Simulation summary

[DFT (r2SCAN)] Y4Mo2Ga3C3 (C2/c): electron occupation of the 4d subshell per yttrium atom = 2.0, electron occupation of the 4d subshell per molybdenum atom = 5.0, E_F-referenced center of mass of the occupied Mo 4d partial DOS = -2.83 eV, electron occupation of the 4s subshell per gallium atom = 1.1, E_F-referenced center of mass of the occupied Ga 4s partial DOS = -6.27 eV, electron occupation of the 4p subshell per gallium atom = 2.2
[r²SCAN+rVV10] CoPtTe4 (C2/m): electron occupation of the 3d subshell per cobalt atom = 8.0, E_F-referenced center of mass of the occupied Co 3d partial DOS = -1.65 eV, electron occupation of the 5d subshell per platinum atom = 8.9, E_F-referenced center of mass of the occupied Pt 5d partial DOS = -4.10 eV, electron occupation of the 5s subshell per tellurium atom = 1.9, E_F-referenced center of mass of the occupied Te 5s partial DOS = -11.65 eV
[DFT (r2SCAN)] Ca2RhIr3Sb4 (P-4m2): electron occupation of the 5p subshell per antimony atom = 3.5, E_F-referenced center of mass of the occupied Sb 5p partial DOS = -4.30 eV
[DFT (r2SCAN)] Ca2Pd4Sb3As (P-4m2): electron occupation of the 4d subshell per palladium atom = 9.4, E_F-referenced center of mass of the occupied Pd 4d partial DOS = -3.42 eV, electron occupation of the 5s subshell per antimony atom = 1.6, E_F-referenced center of mass of the occupied Sb 5s partial DOS = -9.82 eV, electron occupation of the 5p subshell per antimony atom = 3.7, E_F-referenced center of mass of the occupied Sb 5p partial DOS = -3.39 eV
[r²SCAN+rVV10] C12H8N2NaO8P (P-1): electron occupation of the 2p subshell per carbon atom = 2.8, normalized first moment of the occupied C 2p projected density of states about the VBM = -4.56 eV, electron occupation of the 3p subshell per phosphorus atom = 1.1, normalized first moment of the occupied P 3p projected density of states about the VBM = -5.07 eV, electron occupation of the 2p subshell per oxygen atom = 4.6, normalized first moment of the occupied O 2p projected density of states about the VBM = -3.19 eV
[DFT (r2SCAN)] RhIr2Ga3 (P4/mmm): electron occupation of the 4d subshell per rhodium atom = 8.4, E_F-referenced center of mass of the occupied Rh 4d partial DOS = -3.32 eV, electron occupation of the 5d subshell per iridium atom = 8.1, E_F-referenced center of mass of the occupied Ir 5d partial DOS = -3.72 eV, electron occupation of the 4s subshell per gallium atom = 1.0, E_F-referenced center of mass of the occupied Ga 4s partial DOS = -8.65 eV
[DFT (r2SCAN)] AmOS (Cmce): electron occupation of the 3p subshell per sulfur atom = 4.2, normalized first moment of the occupied S 3p projected density of states about the VBM = -3.68 eV
[DFT (r2SCAN)] La5Ge3N9 (Aea2): electron occupation of the 5d subshell per lanthanum atom = 1.3, normalized first moment of the occupied La 5d projected density of states about the VBM = -2.19 eV, electron occupation of the 4f subshell per lanthanum atom = 0.2, normalized first moment of the occupied La 4f projected density of states about the VBM = -1.32 eV, electron occupation of the 4s subshell per germanium atom = 0.8, normalized first moment of the occupied Ge 4s projected density of states about the VBM = -9.66 eV